First-principles data

Task: estimate the HSE06 result for Br6 Mg1 Nb1 in P-31c, #163.
Answer: calculated smallest direct gap 1.42 eV

Q: What does r2SCAN give for Ag1 As4 Bi6 O20 in P-1, #2?
A: The calculated smallest direct gap is 1.13 eV and the calculated Eg^SOC is 0.77 eV.